## Li₂EuCd in Fm3̄m, cubic
r2SCAN results
crystal density: 4.89 g/cm3
atomisation energy per atom: 1.72 eV/atom
electronic DOS g(E_F): 0.849 per eV per atom

## Y₃Sc₂In₃ in P6₃/mcm, hexagonal
r2SCAN results
crystal density: 5.42 g/cm3
decomposition energy ΔE_d (compound minus competing phases): 17 meV atom⁻¹
atomisation energy per atom: 3.98 eV/atom
electronic DOS g(E_F): 0.74 per eV per atom

## Co₃MnO₆ in R3, rhombohedral
r2SCAN+U results
crystal density: 5.78 g/cm3

## zinc telluride, (001)-plane biaxial strain: -3.6%
PBEsol results
crystal density: 5.941 g/cm3
average nearest-neighbor distance ⟨d_NN⟩: 2.600 Å
shortest Te–neighbor distance in the first coordination shell: 2.600 Å
maximum distance from Te to its first-shell neighbors: 2.600 Å
lattice strain perpendicular to the (001) planes: 4.084 %
experimental value: unstrained ZnTe (F-43m): density 5.64 g/cm³ (300 K)